Simulation summary

Crystal & Symmetry & Functional & Remark & Result \\
\hline
KLaTe₂ & R3̄m, no. 166 & r2SCAN meta-GGA & - & density 4.58 g/cm3; decomposition energy (negative if stable) -110 meV per atom; crystal binding energy relative to isolated atoms 4.10 eV atom⁻¹ \\
Pd₄Ag₃Sb & I4/mmm, no. 139 & r2SCAN meta-GGA & elastically unstable & density 11 g/cm3 \\
MgHf₃Ir₄ & R3̄m, no. 166 & r2SCAN meta-GGA & elastically unstable & density 16.3 g/cm3 \\
In2BiTe & P4/mmm & r2SCAN meta-GGA & - & density 7.737 g/cm3; average nearest-neighbour interatomic distance 3.105 Å; lattice parameter along the a axis 4.424 Å; c 6.210 Å; average nearest-neighbor distance at the 6-coordinate Te site 3.120 Å \\
La₉In₂Ga & P4/mmm, no. 123 & r2SCAN meta-GGA & - & density 6.73 g/cm3 \\
BaAu2GeSe4 & I222 & r²SCAN+rVV10 & - & density 6.94 g/cm3; decomposition energy (negative if stable) 12 meV per atom; crystal binding energy relative to isolated atoms 3.86 eV atom⁻¹ \\
amorphous Zr76Si13Al11 oxide & - & r²SCAN+rVV10 & a learned potential made the glass & density 4.923 g/cm3; Young's modulus E 137.522 GPa; mean cationic coordination number ⟨CN⟩ 5.990; bond length averaged over all bonds 2.069 Å; energy of formation from the elements -3.513 eV atom⁻¹ \\
LiAg2PCl6 & R3 & r2SCAN meta-GGA & - & density 2.369 g/cm3; average nearest-neighbour interatomic distance 2.204 Å; lattice parameter along the a axis 7.050 Å; c 22.78 Å; average nearest-neighbor distance at the 6-coordinate P site 2.777 Å \\